Calculated properties

Ni5Rh2Cu2 (No. 12) was studied in r2SCAN+SOC, where its Cu orbital magnetic moment (spin quantization axis along b) equals 0.002 μB. Sr2Pb2CuFeO6 (Pmc21) was studied in r2SCAN+SOC, where its orbital magnetic moment of iron with spins along c equals 0.016 μB. CoNi14Ir (No. 38) was studied in r2SCAN+SOC, where its local orbital moment on Co for spin quantisation along the a axis equals 0.086 μB and its orbital magnetic moment of cobalt with spins along c equals 0.085 μB. Within r2SCAN+SOC, vanadium antimonate (No. 109) is found to have an orbital magnetic moment of vanadium with spins along c of -0.026 μB and a local orbital moment on V for spin quantisation along the a axis of -0.030 μB.